First-principles data

According to r²SCAN+U+rVV10 shifted to the HSE06 gap, CsTlCoBr4 in P2_1/m has a nb(589 nm) of 1.92, a principal refractive index at 589 nm (49° from a) of 1.95 and a refractive index at 589 nm at 26° to the c axis of 1.97.
According to r²SCAN shifted to the HSE06 gap, RbNa2BeF6 in C2/c has a principal refractive index at 589 nm (31° from a) of 1.28, a nb(589 nm) of 1.28 and a refractive index at 589 nm at 57° to the c axis of 1.43.
According to r²SCAN+U shifted to the HSE06 gap, Li5VO4 in P-1 has a refractive index at 589 nm for light polarized at 50° to b of 1.77, a principal refractive index at 589 nm (33° from a) of 1.86 and a refractive index at 589 nm at 46° to the c axis of 1.90.
According to r²SCAN+rVV10 shifted to the HSE06 gap, C16H10BrNO2 in P-1 has a principal refractive index at 589 nm (18° from a) of 1.84, a refractive index at 589 nm at 8° to the c axis of 1.85 and a refractive index at 589 nm for light polarized at 32° to b of 2.02.
According to r²SCAN shifted to the HSE06 gap, TlZnPdF6 in Imma has a refractive index along the a axis at 589 nm of 1.78, a nb(589 nm) of 2.09 and a refractive index along the c axis at 589 nm of 1.76.
At the r²SCAN+rVV10 shifted to the HSE06 gap level, SbPS4 in P21/m shows a principal refractive index at 589 nm (11° from a) of 2.67, a refractive index at 589 nm at 10° to the c axis of 2.99 and a nb(589 nm) of 4.32.
At the r²SCAN+rVV10 shifted to the HSE06 gap level, C30H22Br8Cd2N4O12 in P-1 shows a refractive index at 589 nm for light polarized at 26° to b of 1.70, a principal refractive index at 589 nm (51° from a) of 1.89 and a refractive index at 589 nm at 15° to the c axis of 1.96.
According to r²SCAN shifted to the HSE06 gap, YMoN3 in C2/c has a principal refractive index at 589 nm (26° from a) of 2.81, a nb(589 nm) of 2.86 and a refractive index at 589 nm at 46° to the c axis of 2.99.